{"formula": "CsSc4SbS4", "sg": "#187", "xc": "r2SCAN", "total magnetic moment per formula unit [μB]": 0.00}
{"formula": "PbVO2H", "sg": "#123", "xc": "r2SCAN", "remark": "not the ground state", "total spin moment [μB per formula unit]": 2.00}
{"formula": "Ba2Ga3SiH3", "sg": "P3m1", "xc": "r2SCAN", "total magnetic moment [μB per formula unit]": 0.00}
{"formula": "Pt2RhCu3", "sg": "#123", "xc": "LDA", "magnetic moment [μB per formula unit]": 0.00}
{"formula": "LiBaLaTeO6", "sg": "#146", "xc": "r2SCAN+rVV10", "total magnetic moment [μB per formula unit]": 0.00}
{"formula": "Ti5VFe6", "sg": "#71", "xc": "PBEsol", "total magnetic moment per formula unit [μB]": 0.19}
{"formula": "Cu2ZnGeTe2S2", "sg": "C2", "xc": "r2SCAN+rVV10", "magnetic moment [μB per formula unit]": 0.00}
{"formula": "Y3TiO6", "sg": "#146", "xc": "r2SCAN", "remark": "another spin order may be lower", "magnetic moment [μB per formula unit]": 1.0}